{"compound": "BeRb4H6", "space_group": "Cm", "method": "r²SCAN", "mean Bader charge (Rb) [e]": 0.80, "mean Bader charge (Be) [e]": 1.61, "mean Bader charge (H) [e]": -0.80}
{"compound": "In3NiMg2", "space_group": "Cmcm", "method": "r²SCAN", "mean Bader charge (Mg) [e]": 1.48, "mean Bader charge (Ni) [e]": -1.54, "mean Bader charge (In) [e]": -0.47}
{"compound": "Rh2SrSiP", "space_group": "I4mm", "method": "r²SCAN", "mean Bader charge (Sr) [e]": 1.39, "mean Bader charge (Rh) [e]": -0.62, "mean Bader charge (Si) [e]": 0.44, "mean Bader charge (P) [e]": -0.59}
{"compound": "MgGa3", "space_group": "I4/mmm", "method": "r²SCAN", "mean Bader charge (Mg) [e]": 1.57, "mean Bader charge (Ga) [e]": -0.52}